First-principles data

| compound | space group | method | electron spin polarisation at ε_F [%] |
|---|---|---|---|
| CaCu₃MnRu₃O₁₂ | No. 148 | r2SCAN+U | 100 |